Computed values

GaSi2P [R3m, #160]; r2SCAN; volume of the unit cell (hexagonal axes) 242.5 Å³; number of atoms in the cell 12
EuB2 [I4/mmm, #139]; PBEsol (remark: not the ground state); volume of the conventional unit cell (6 atoms) 92.99 Å³
NaBaBO3 [C2/m]; r2SCAN; cell volume V 323.5 Å³; number of atoms in the cell 24; volume per atom 13.48 Å³
BiSbBr2 [C2/m, #12]; HSEsol; unit cell volume (Z = 4) 553.9 Å³
GeTiO4 [Cc, #9]; r2SCAN; volume of the unit cell 486.5 Å³; number of atoms in the cell 24
Gd3YV4O16 [C222]; r2SCAN+U; unit cell volume 655.2 Å³; number of formula units Z 2
Al2O3 [Pnnm, #58]; r2SCAN; cell volume V (10 atoms) 132.8 Å³
ordered CuIn0.5Ga0.5 [P4/mmm, #123]; optPBE-vdW; unit cell volume 66.17 Å³; number of atoms in the cell 4; volume per atom 16.54 Å³
Mg2ZnNi [P4/mmm, #123]; rMS-RPBEl; volume of the conventional unit cell 63.44 Å³; number of atoms in the cell 4; volume per atom 15.86 Å³
CaPdZnGa [R3m]; r2SCAN; unit cell volume (hexagonal axes) 248.7 Å³; number of atoms in the cell 12
FeNi5 [C2/m, #12]; EAM (force field); unit cell volume 132.0 Å³; number of formula units Z 2
WAg [R-3m, #166]; EAM (force field); unit cell volume (hexagonal axes) 104.9 Å³; number of atoms in the cell 6
Co2NiPd [P4_2/mmc, #131]; r2SCAN; cell volume 95.44 Å³; number of atoms in the cell 8
CaB2C6 [Cccm, #66]; r2SCAN; cell volume V 414.4 Å³; number of formula units Z 4
I-Cu2WS4; r2SCAN+D4; cell volume (14 atoms) 297.1 Å³
LiAgCl2 [P4/mmm, #123]; PBE; cell volume V (Z = 1) 81.81 Å³
Cd2HgZn3Te6 [P31m, #157]; r2SCAN; cell volume V 379.8 Å³; number of atoms in the cell 12
CdAl4As4S [R3m, #160]; r2SCAN; cell volume (hexagonal axes) 697.8 Å³; number of atoms in the cell 30
Pt3Rh4Se13 [P3, #143]; r2SCAN+rVV10; cell volume (40 atoms) 797.2 Å³
ScZnInO4 [R3m, #160]; r2SCAN; conventional cell volume (hexagonal axes, Z = 3) 264.6 Å³
RuIr3 [I4/mmm, #139]; PBEsol; cell volume V (Z = 2) 110.8 Å³
NbPt [P4/mmm, #123]; BEEF-vdW; unit-cell volume 33.06 Å³; number of atoms in the cell 2
VSnS3Se [P3m1, #156]; SCAN+rVV10; cell volume V 128.7 Å³; number of formula units Z 1; volume per atom 21.45 Å³
Hg4I [C2/m, #12]; r2SCAN+rVV10; volume of the conventional unit cell 583.8 Å³; number of atoms in the cell 20
Mo2GeN [P6_3/mmc, #194]; r2SCAN; cell volume 102.6 Å³; number of formula units Z 2
InAl2As3 [I-4m2, #119]; PET-OMAD-S (machine-learned potential); cell volume 294.6 Å³; number of formula units Z 2
AgSbSe2 [P4/mmm, #123]; LDA; cell volume V (Z = 1) 89.53 Å³
ZrNi2P2 [P-3m1]; PBEsol; unit cell volume 70.15 Å³; number of atoms in the cell 5
CeFeO3 [Pnma, #62]; r2SCANh; conventional cell volume (20 atoms) 238.8 Å³; volume per atom 11.94 Å³
PaAlSi2 [P-3m1, #164]; r2SCAN; cell volume V 154.1 Å³; number of formula units Z 2
Pt3NiGe2Si2 [Pm]; PBE; cell volume 122.9 Å³; number of formula units Z 1
Mg2ScCu [I4/mmm, #139]; BLYP; unit-cell volume (16 atoms) 325.4 Å³